DFT results

Within optPBE-vdW, Al3Ca2Ga5 [Amm2] is found to have a volume of the unit cell of 423.4 Å³, a number of formula units Z of 2 and a volume per atom of 21.17 Å³. Within r²SCAN+rVV10, RhIr4 [I4/m] is found to have a unit cell volume of 139.7 Å³ and a number of atoms in the cell of 10.